r²SCAN+rVV10 gives Er₆CoBr₁₀ (space group P1̄, triclinic) an Er-projected mean phonon frequency of 105 cm-1, a Co-projected mean phonon frequency of 250 cm-1 and a Br-projected mean phonon frequency of 105 cm-1.
r²SCAN+rVV10 gives Ba2MnZrSe5 (space group Cmc21) a Ba-projected mean phonon frequency of 88 cm-1, a Mn-projected mean phonon frequency of 164 cm-1, a Zr-projected mean phonon frequency of 135 cm-1 and a Se-projected mean phonon frequency of 133 cm-1.
r2SCAN predicts that Na₄BiPu₃S₈ (space group R3̄m, rhombohedral) has a Na-projected mean phonon frequency of 142 cm-1, a Bi-projected mean phonon frequency of 77 cm-1, a Pu-projected mean phonon frequency of 85 cm-1 and a S-projected mean phonon frequency of 204 cm-1.
r²SCAN+U gives BiMnO(PO₄) (space group P1̄, triclinic) a Bi-projected mean phonon frequency of 109 cm-1, a Mn-projected mean phonon frequency of 186 cm-1, a P-projected mean phonon frequency of 629 cm-1 and an O-projected mean phonon frequency of 471 cm-1.